| Compound | Theory | Elastic modulus C44 [GPa] | Poisson's ratio (Hill) | Isotropic aggregate VP [km s⁻¹] | Transverse sound velocity vt of the polycrystalline aggregate [km s⁻¹] | Debye temperature ΘD from the average sound velocity [K] |
|---|---|---|---|---|---|---|
| defect chalcopyrite cadmium thioaluminate | GGA-PBEsol | 33.33 | 0.270 | 4.724 | 2.654 | 313.3 |